First-principles data

Calculations on K3IBr6 in #14 with r²SCAN+rVV10 yield a principal EFG component Vzz at the I site of -154 ×10²¹ V/m², a (Vxx − Vyy)/Vzz at the I site of 0.08, an absolute value of eQV_zz/h at the iodine nucleus of 2567 MHz and a highest zero-field quadrupole resonance frequency of the I nuclei of 769 MHz.